DFT results

DFT (r2SCAN) predicts that GdPd2Ga3 (space group P6/mmm) has a cell volume V of 104.7 Å³, a number of formula units Z of 1 and a volume per atom of 17.44 Å³.
MACE-MPA-0 (machine-learned potential) predicts that In6N3P2As (space group Pmm2) has a cell volume V (12 atoms) of 208.9 Å³ and a volume per atom of 17.41 Å³.
PET-MAD-S 1.6 (machine-learned potential) predicts that ordered Sr1.75Ca0.25N (space group R3m) has a volume of the unit cell (hexagonal axes) of 1029 Å³ and a number of atoms in the cell of 36.
DFT-PBEsol gives CrMnSi2 (space group Pmn2_1) a cell volume (Z = 2) of 92.47 Å³.
DFT (r2SCAN) predicts that Li2(OH)I (space group Pnma) has a unit cell volume (20 atoms) of 382.6 Å³.
PET-MAD-S 1.6 (machine-learned potential) predicts that Be2CdZnTe3Se (space group Cm) has a unit-cell volume of 405.3 Å³ and a number of formula units Z of 2.
DFT (r2SCAN) gives InAl2N3 (space group P3m1) a volume of the unit cell (6 atoms) of 72.35 Å³ and a volume per atom of 12.06 Å³.
DFT-PBEsol predicts that NbRuNiCu (space group P-1) has a unit cell volume of 52.04 Å³, a number of atoms in the cell of 4 and a volume per atom of 13.01 Å³.
SevenNet-l3i5+D3(BJ) (machine-learned potential) gives ordered Ga0.5Al0.5N (space group Cm) a unit cell volume of 174.9 Å³ and a number of atoms in the cell of 16.
DFT (r2SCAN) predicts that Y2MgSe3 (space group I4/mmm) has a cell volume of 275.6 Å³ and a number of formula units Z of 2.
DFT-PBEsol gives YScGa2N4 (space group P4mm) a unit-cell volume (8 atoms) of 91.09 Å³.
AM05 gives Ti2V3Rh (space group R-3m) a conventional cell volume (hexagonal axes) of 259.7 Å³, a number of formula units Z of 3 and a volume per atom of 14.43 Å³.